| compound | symmetry | system | functional | remark | result |
|---|---|---|---|---|---|
| (O2)Bi2F7 | C2/m, No. 12 | - | r²SCAN+rVV10 | - | plasma frequency 0.82 eV; root-mean-square Fermi velocity 1.05 ×10⁵ m/s; bulk resistivity × electron mean free path 102 ×10⁻¹⁶ Ω m²; lowest plasma frequency ωp 0.35 eV; maximum plasma frequency 1.03 eV; resistivity–mean free path product along the best axis 72.4 ×10⁻¹⁶ Ω m² |
| LaNbO3(TeO3) | P-1, No. 2 | holes | r²SCAN + spin-orbit coupling | The holes are so heavy that they may hop rather than move in bands, which the calculation assumes | maximum power factor per unit relaxation time (PF/τ) at 300 K 5.1 ×10¹⁰ W/(m K² s); maximum power factor per unit relaxation time (PF/τ) at 600 K 4.1 ×10¹⁰ W/(m K² s); maximum power factor per unit relaxation time (PF/τ) at 900 K 4.4 ×10¹⁰ W/(m K² s) |
| Ti3Ni5 | P4/mmm | - | r²SCAN | - | small-sphere absorption in water over the 400–700 nm range 7.3 μm²/μm³; small-sphere absorption in water over the 700–1350 nm range 5.9 μm²/μm³ |
| Sc2CSb | P63/mmc | - | r²SCAN | - | shear elastic modulus 63 GPa; tensile modulus 158 GPa |